formula & space group & functional & calculated VBM–CBM gap [eV] & observed \\
\hline
trigonal K$_2$Pb$_2$Ge$_2$O$_7$ & P$\bar{3}$ & r2SCAN+rVV10 & 3.40 & - \\
rhombohedral Ga$_2$AsSb & R$\bar{3}$m & HSE06 & 0.00 & GaAs0.5Sb0.5 (alloy, F-43m): band gap 0.81 eV \\